Simulation summary

## monoclinic Ca2ReNi2 [C2/m]
PET-OMat-S (machine-learned potential) results
conventional cell volume (10 atoms): 192.6 Å³

## Bi2O2Se [I4/mmm]
B3LYP results
volume of the conventional unit cell: 194.3 Å³
number of atoms in the cell: 10

## Ti5W3 [P4/mmm]
r²SCAN+SOC results
cell volume: 131.1 Å³
number of atoms in the cell: 8

## monoclinic Ag4Au5Cu [P2/m]
HSE results
unit cell volume (10 atoms): 170.4 Å³

## hexagonal TiNbSn [P63/mmc]
r²SCAN results
volume of the unit cell (6 atoms): 110.4 Å³

## cubic Sr(NO3)2 [Pa-3]
RPBE results
volume of the unit cell: 546.1 Å³
number of atoms in the cell: 36

## IrCo2Si6 [P-3m1]
r²SCAN results
volume of the unit cell (9 atoms): 120.5 Å³
volume per atom: 13.38 Å³

## orthorhombic Cu2ZnI2Cl2 [Cmm2]
GFN1-xTB (tight binding) results
unit cell volume: 390.0 Å³
number of atoms in the cell: 14

## hexagonal CsLuS2 [P63/mmc]
r²SCAN+rVV10 results
volume of the conventional unit cell: 219.0 Å³
number of formula units Z: 2

## La3Zn4Si2 [P-62m]
HSE results
volume of the conventional unit cell: 200.2 Å³
number of atoms in the cell: 9

## Ba2Mg14Al3 [R-3m]
r²SCAN results
conventional cell volume (hexagonal axes, 57 atoms): 1414 Å³
volume per atom: 24.80 Å³

## hexagonal YHf2N3 [P63mc]
r²SCAN results
volume of the unit cell (Z = 2): 149.4 Å³

## BaAg2GeS4 [I-42m]
r²SCAN results
unit-cell volume: 379.4 Å³
number of atoms in the cell: 16

## rhombohedral MgSnSSe [R3m]
PET-OMAD-S (machine-learned potential) results
unit cell volume (hexagonal axes, Z = 3): 264.9 Å³

## monoclinic Au3Ag7 [C2/m]
EAM (force field) results
cell volume V (Z = 2): 336.1 Å³

## hexagonal W3Pd3Si2Ge [P-6]
GGA-PBEsol results
cell volume: 130.0 Å³
number of formula units Z: 1

## trigonal BaNi3O6 [P-31m]
r²SCAN+rVV10 results
volume of the conventional unit cell (10 atoms): 126.8 Å³

## HfRuVN3 [Imm2]
GGA-PBEsol results
cell volume (12 atoms): 126.4 Å³

## rhombohedral Sb2AsP [R3m]
r²SCAN+rVV10 results
unit cell volume (hexagonal axes): 299.2 Å³
number of atoms in the cell: 12
volume per atom: 24.93 Å³

## tetragonal Zn2SSe [P-4m2]
GGA-PBEsol results
cell volume V: 82.96 Å³
number of formula units Z: 1

## tetragonal In5CN4 [I4/m]
PET-OMAD-S (machine-learned potential) results
unit cell volume (Z = 2): 256.1 Å³

## triclinic ZnTiSb2O6 [P1]
r²SCAN results
unit cell volume (Z = 1): 135.8 Å³
volume per atom: 13.58 Å³

## dolomite CaMgC2O6 [R-3]
HSE results
unit cell volume (hexagonal axes, 30 atoms): 322.3 Å³

## cubic Ti3Sb
GGA-PBEsol results
unit cell volume: 136.7 Å³
number of formula units Z: 2